Calculated properties

With DFT (r2SCAN), we obtain for Al3 Cu2 Pd1 Sc2 Zr1 (Amm2) a worst-axis ρ<sub>0λ</sub> of 18.6 ×10⁻¹⁶ Ω m².